First-principles data

fcc La (Fm-3m) was studied in DFT (r2SCAN), where its unit-cell volume equals 147.5 Å³ and its number of atoms in the cell equals 4.
Within DFT (PBEsol), orthorhombic Cr$_3$Au (Cmmm) (remark: not the ground state; doubtful) is found to have a unit-cell volume (Z = 2) of 102.7 Å³.
Within PET-OMat-S (machine-learned potential), Zr3N4 (R-3m) is found to have a unit-cell volume (hexagonal axes, Z = 3) of 260.8 Å³.
BaSrTi2O6 (R3m) was studied in revPBE, where its unit-cell volume (hexagonal axes, 30 atoms) equals 396.4 Å³.
Within PET-OMat-S (machine-learned potential), tetragonal Ti$_2$CuGe (P4/mmm) is found to have a unit-cell volume (4 atoms) of 59.62 Å³ and a volume per atom of 14.91 Å³.
Within PET-OMat-S+D3(BJ) (machine-learned potential), orthorhombic Na$_2$Se$_3$ (Cmc2$_1$) is found to have a unit-cell volume (Z = 4) of 467.5 Å³.
orthorhombic Fe$_3$NiSi$_8$ (Pmmm) was studied in DFT (PBEsol), where its unit-cell volume (Z = 1) equals 152.8 Å³.
Within r²SCAN+U, monoclinic Ac$_2$CuPdO$_6$ (P2$_1$/c) is found to have a unit-cell volume (Z = 2) of 258.4 Å³ and a volume per atom of 12.92 Å³.
cubic Ca$_2$ScAuO$_6$ (Fm$\bar{3}$m) was studied in hybrid DFT (HSE06), where its unit-cell volume (Z = 4) equals 494.5 Å³.
Within DFT (r2SCAN), NdTeCl (P4/nmm) is found to have a unit-cell volume of 164.4 Å³ and a number of atoms in the cell of 6.
Within HSE06+D3, monoclinic Cl (P2$_1$/c) (remark: doubtful: it relaxed to a cell whose proportions differ from the given one's by over 8%) is found to have a unit-cell volume of 130.7 Å³ and a number of atoms in the cell of 4.
Within DFT (r2SCAN), tetragonal La$_2$Tm$_3$Ru$_2$ (I4/mmm) is found to have a unit-cell volume of 356.4 Å³, a number of atoms in the cell of 14 and a volume per atom of 25.46 Å³.
Ba2Al2O5 (P4/mmm) was studied in hybrid DFT (HSE06), where its unit-cell volume (Z = 1) equals 119.1 Å³.
tetragonal ScHfCuZn (P4mm) was studied in PET-OMAD-S (machine-learned potential), where its unit-cell volume equals 68.24 Å³ and its number of atoms in the cell equals 4.
Within WC, trigonal ordered Cd$_{0.5}$Zn$_{0.5}$O (P3m1) is found to have a unit-cell volume (8 atoms) of 112.0 Å³.
Within hybrid DFT (HSE06), orthorhombic Ag$_2$FeGeSe$_4$ (Pmn2$_1$) (remark: not the ground state) is found to have a unit-cell volume of 404.7 Å³ and a number of atoms in the cell of 16.